First-principles data

When the O self-interstitial in γ-BiB3O6 is calculated with HSE (remark: further charges may be stable), the E(+1/0) - E_VBM is 0.80 eV, the donor ionization energy (+1/0) is 4.13 eV, the E(0/-2) - E_VBM is 3.00 eV and the E_CBM - E(0/-2) is 1.94 eV.
We ran r2SCAN+rVV10 with HSE06 band edges on Mg on Cu's site in Cu2CdSnTe3S (space group Cm) and found that its E(+1/0) - E_VBM is 0.71 eV and its donor ionization energy (+1/0) is 0.02 eV.
When a C–Ga defect pair (C_Si–Ga_Si) in α-quartz SiO2 is calculated with r²SCAN, the acceptor ionization energy (0/-1) is 1.33 eV.
When an O vacancy in Zr2ON2 (space group P1, #1) (crystallographic site 1a located at 0.52, 0.06, 0.84) is calculated with r2SCAN with HSE06 band edges (remark: further charges may be stable), the E(+2/+1) - E_VBM is 1.53 eV, the E_CBM - E(+2/+1) is 1.11 eV, the E(+1/0) - E_VBM is 2.08 eV and the donor ionization energy (+1/0) is 0.57 eV.
When F on O's site next to a vacancy of Zr in HfZrO4 (space group Pc) (an ordered alloy) is calculated with PBE0 (remark: F_O–v_Zr can rearrange into a lower defect), the E(-1/-3) - E_VBM is 2.09 eV.
We ran PBE0 on N on O's site next to Na on Mg's site in MgO (space group Fm-3m) (remark: N_O–Na_Mg(+4) may not be converged) and found that its E(+4/+3) - E_VBM is 0.58 eV.
When an O-on-S antisite defect in hexagonal Y2O2S is calculated with HSE, the acceptor ionization energy (0/-1) is 4.14 eV and the E_CBM - E(0/-1) is 0.00 eV.
When Sb on the Se site in ternary skutterudite Rh2Ge3Se3 (at (0.02, 0.19, 0.33), Wyckoff 18f) is calculated with HSE, the acceptor ionization energy (0/-1) is 0.00 eV and the E_CBM - E(0/-1) is 0.97 eV.
We ran r2SCAN+rVV10 with HSE06 band edges on Si on the Ga site in La2CuGaSe5 (space group Cmc21, #36) and found that its E(+1/0) - E_VBM is 1.39 eV and its donor ionization energy (+1/0) is 0.01 eV.
As measured, Al2O3 (phase not stated) has a defect level above the valence band of 0.7 eV (for Mg, acceptor on Al site, hole release energy). We ran DD-RSH-CAM on Mg on Al's site in Al2O3 (space group Pna21) (site 4a at 0.18 0.66 0.01) (remark: further charges may be stable) and found that its acceptor ionization energy (0/-1) is 2.70 eV and its E_CBM - E(0/-1) is 6.37 eV.
We ran DD-RSH-CAM on an interstitial H atom in Cd2ZnS3 (space group Imm2, #44) and found that its E(+1/-1) - E_VBM is 2.58 eV and its E_CBM - E(+1/-1) is 0.38 eV.
We ran r²SCAN on an interstitial Li atom in glassy Si3N4 (average over sites) (remark: the same calculation in HSE06 failed its lab check in oxides; a learned potential made the glass) and found that its E(+1/0) - E_VBM is 2.20 eV.
When interstitial Cd in CdBeS2 (space group Pna21) is calculated with HSE, the E(-1/-2) - E_VBM is 3.36 eV and the E_CBM - E(-1/-2) is 0.23 eV.
When an interstitial H atom in AuInS (space group P21/c, #14) is calculated with r2SCAN with HSE06 band edges (remark: further charges may be stable), the E(+1/-1) - E_VBM is 1.27 eV and the E_CBM - E(+1/-1) is 0.12 eV.
When an interstitial H atom in Cd4TeSe3 (space group Pmm2, #25) is calculated with DD-RSH-CAM, the E(+1/-1) - E_VBM is 1.58 eV and the E_CBM - E(+1/-1) is 0.12 eV.
We ran DD-RSH-CAM on O on the P site in beta-RuP4 (space group P-1, #2) (Wyck. 2i, x/a = 0.27, y/b = 0.43, z/c = 0.45) and found that its E(+1/0) - E_VBM is 0.87 eV, its donor ionization energy (+1/0) is 0.90 eV, its acceptor ionization energy (0/-1) is 1.32 eV and its E_CBM - E(0/-1) is 0.46 eV.